First-principles data

Li3GaN2 (lithium gallium nitride) (Ia-3, #206) was studied in r²SCAN, where its theoretical band gap equals 3.1 eV. Experiment gives it an optical gap of 4.15 eV (Li3AlN2 type, 298 K, optical absorbance and photoacoustic).